Simulation summary

## AgCuF6 (R-3)
r2SCAN results
rms displacement along one axis at 298 K (Ag): 0.075 Å
rms displacement along one axis at 298 K (Cu): 0.075 Å
rms displacement along one axis at 298 K (F): 0.110 Å

## monoclinic CeSSe₂ (P2₁/m)
r²SCAN+rVV10 results
rms displacement along one axis at 298 K (Ce): 0.097 Å
rms displacement along one axis at 298 K (Se): 0.131 Å
rms displacement along one axis at 298 K (S): 0.101 Å

## orthorhombic H₂O₂PRb (Pnma)
r2SCAN results
rms displacement along one axis at 298 K (Rb): 0.178 Å
rms displacement along one axis at 298 K (H): 0.315 Å
rms displacement along one axis at 298 K (P): 0.189 Å
rms displacement along one axis at 298 K (O): 0.209 Å

## monoclinic magnesium tantalum vanadium oxide (Mg₂Ta₂VO₈) (C2/c)
r²SCAN+U results
rms displacement along one axis at 298 K (Mg): 0.076 Å
rms displacement along one axis at 298 K (Ta): 0.060 Å
rms displacement along one axis at 298 K (V): 0.067 Å
rms displacement along one axis at 298 K (O): 0.077 Å

## Ca3AlAs3 (Pnma)
r2SCAN results
rms displacement along one axis at 298 K (Ca): 0.103 Å
rms displacement along one axis at 298 K (Al): 0.091 Å
rms displacement along one axis at 298 K (As): 0.091 Å

## monoclinic ClGdO₄S (P2₁/c)
r2SCAN results
rms displacement along one axis at 298 K (Gd): 0.083 Å
rms displacement along one axis at 298 K (S): 0.076 Å
rms displacement along one axis at 298 K (Cl): 0.115 Å
rms displacement along one axis at 298 K (O): 0.111 Å

## sudovikovite (PtSe₂)
r²SCAN+rVV10 results
rms displacement along one axis at 298 K (Pt): 0.080 Å
rms displacement along one axis at 298 K (Se): 0.088 Å

## Cu2ZrTe2S (C2/m)
r2SCAN results
rms displacement along one axis at 298 K (Cu): 0.115 Å
rms displacement along one axis at 298 K (Zr): 0.090 Å
rms displacement along one axis at 298 K (Te): 0.095 Å
rms displacement along one axis at 298 K (S): 0.099 Å